| Formula | Space group | Method | Result |
|---|---|---|---|
| Li2MgHf6Zr3N12 | P-3m1, No. 164 | r²SCAN | unit cell volume 270.2 Å³; number of formula units Z 1; volume per atom 11.26 Å³ |
| V4Mn3Cu | Pmma, No. 51 | r²SCAN | conventional cell volume 412.2 Å³; number of atoms in the cell 32; volume per atom 12.88 Å³ |
| NaSbP2S6 | P21 | r²SCAN+rVV10 | volume of the unit cell (20 atoms) 453.2 Å³ |
| WTc2Si | Fm-3m | r²SCAN | unit cell volume (Z = 4) 223.7 Å³; volume per atom 13.98 Å³ |